First-principles data

formula & space group & system & method & result & lab value \\
\hline
Be2 Cu3 Zn1 & P$\bar{3}$m1 & - & PBEsol & mean linear thermal expansion coefficient at 300 K 15.05 10⁻⁶/K; mean Grüneisen parameter at 300 K 1.922; heat capacity at constant pressure at 300 K 135.96 J/(mol K); entropy at 298.15 K 166.26 J/(mol K) & - \\
As2 Ca1 Mg2 & P$\bar{3}$m1 & - & PBEsol & lowest optical phonon at the zone centre (negative if imaginary) 110.6 cm⁻¹; mean linear thermal expansion coefficient at 300 K 13.74 10⁻⁶/K; thermal expansion coefficient across the c axis at 300 K 11.71 10⁻⁶/K; thermal expansion coefficient along the c axis at 300 K 17.79 10⁻⁶/K; mean Grüneisen parameter at 300 K 1.301; heat capacity at constant pressure at 300 K 117.80 J/(mol K) & - \\
beta-TaON & P2$_{1}$/c & - & PBEsol, quasi-harmonic to first order, at constant pressure & heat capacity at constant pressure at 300 K by PBEsol 53.4 J/(mol K) & - \\
Cu4 P1 S1 & P4/mmm & - & PBEsol, quasi-harmonic to first order, at constant pressure, with the electrons' part, if any & heat capacity at constant pressure at 300 K by PBEsol 147.6 J/(mol K) & - \\
ordered Ba$_{0.75}$Sr$_{0.25}$Al$_{2}$ & P4/mmm & - & PBEsol, harmonic & ratio of the lowest phonon gap's upper edge to its lower (1 if there is no gap) by PBEsol 1.05; zero-point energy by PBEsol 31.3 meV per atom; vibrational entropy at 298 K by PBEsol 105.3 J/(mol K) & - \\
Cd1 Te4 Tl2 & I$\bar{4}$ & - & PBEsol & lowest optical phonon at the zone centre (negative if imaginary) 36.63 cm⁻¹; mean linear thermal expansion coefficient at 300 K 8.839 10⁻⁶/K; mean Grüneisen parameter at 300 K 0.595; heat capacity at constant pressure at 300 K 172.27 J/(mol K); entropy at 298.15 K 358.40 J/(mol K) & - \\
Ba1 Mg2 Sb2 & C2/m & - & PBEsol & mean linear thermal expansion coefficient at 300 K 13.03 10⁻⁶/K; mean Grüneisen parameter at 300 K 1.235; heat capacity at constant pressure at 300 K 121.05 J/(mol K); entropy at 298.15 K 195.85 J/(mol K) & - \\
rutile-type ZnF$_{2}$ & - & - & PET-MAD corrected by r2SCAN, by thermodynamic integration & melting point 1140 K; heat of fusion by a potential corrected by DFT 41.4 kJ/mol; change of volume on melting by a potential corrected by DFT 17.0 % & melting point = 872 °C (tetragonal) \\
Cl4 Cs2 Hg1 & Ama2 & - & PET-MAD, harmonic, on a structure that the potential relaxed and DFT didn't & ratio of the lowest phonon gap's upper edge to its lower (1 if there is no gap) by a learned potential 1.16; zero-point energy by a learned potential 17.9 meV per atom; vibrational entropy at 298 K by a learned potential 361.9 J/(mol K) & - \\
monoclinic ZrO2 & P21/c & at 6 GPa & PBEsol & lowest optical phonon at the zone centre (negative if imaginary) 164.6 cm⁻¹; mean linear thermal expansion coefficient at 300 K 4.957 10⁻⁶/K; mean Grüneisen parameter at 300 K 0.791; heat capacity at constant pressure at 300 K 55.71 J/(mol K); entropy at 298.15 K 48.24 J/(mol K) & ZrO2 (baddeleyite, P21/c) at ambient pressure: heat capacity = 56.1 J/(mol K) (298 K), standard entropy = 50.36 J/(mol K) (298.15 K); ZrO2 (monoclinic, P21/c) at ambient pressure: linear thermal expansion coefficient = 7.7 10⁻⁶/K \\
IrO2 & P42/mnm & - & PBEsol & lowest optical phonon at the zone centre (negative if imaginary) 172.1 cm⁻¹; mean linear thermal expansion coefficient at 300 K 2.706 10⁻⁶/K; mean Grüneisen parameter at 300 K 0.867; heat capacity at constant pressure at 300 K 52.68 J/(mol K); entropy at 298.15 K 49.53 J/(mol K) & linear thermal expansion coefficient = 3.8 10⁻⁶/K (in the basal plane, 300 K), heat capacity = 14.3 cal/(mol K) (298 K), standard entropy = 51 J/(mol K) (tetragonal, 298 K) \\
Ga2 Ho1 & Imma & - & a learned potential, quasi-harmonic to first order, at constant pressure, on a structure that the potential relaxed and DFT didn't & heat capacity at constant pressure at 300 K by a learned potential 73.8 J/(mol K) & - \\
As3 Ba2 Mg4 Sb1 & Cm & - & PET-OMAD-S (machine-learned potential) & mean linear thermal expansion coefficient at 300 K 14.60 10⁻⁶/K; mean Grüneisen parameter at 300 K 1.323; heat capacity at constant pressure at 300 K 240.8 J/(mol K); entropy at 298.15 K 363.7 J/(mol K) & - \\
O7 V2 Zr1 & R$\bar{3}$ & temperature: 300 & self-consistent phonons (a learned potential corrected by r2SCAN, on DFT's structure as the potential relaxed it when warm) & lowest static frequency in the superlattice at 300 K by SCPH in a potential corrected to r2SCAN 18 cm⁻¹; static frequency of the softest mode that doubles the cell at 300 K by SCPH in a potential corrected to r2SCAN 18 cm⁻¹; static frequency of the lowest optical mode at Γ at 300 K by SCPH in a potential corrected to r2SCAN 71 cm⁻¹; anharmonicity σ, with zero-point motion, at 300 K by SCPH in a potential corrected to r2SCAN 0.25; vibrational free energy at 300 K by SCPH in a potential corrected to r2SCAN 42.0 meV per atom; vibrational entropy at 300 K by SCPH in a potential corrected to r2SCAN 204 J/(mol K) & - \\
CsAgI2 & I-4m2 & temperature: 300 & PET-OMAD, anharmonic (SCPH), at 300 K (on a structure that the potential relaxed and DFT didn't) & volume at 300 K by SCPH in a learned potential 40.58 Å³ per atom; vibrational entropy at 300 K by SCPH in a learned potential 232.8 J/(mol K) & - \\
Pb1 Sn1 Te2 & P4/mmm & - & PBEsol & mean linear thermal expansion coefficient at 300 K 21.26 10⁻⁶/K; mean Grüneisen parameter at 300 K 2.397; heat capacity at constant pressure at 300 K 103.12 J/(mol K); entropy at 298.15 K 210.80 J/(mol K) & - \\